DFT results

Within r²SCAN+rVV10, MnPt3Se8 in R-3m (remark: without LO-TO splitting) is found to have an ω_max(Γ) of 274 1/cm.

Within r²SCAN + SOC, chalcopyrite ZnSiAs2 in I-42d is found to have a thermopower S (undoped, T = 900 K) of -130 μV/K.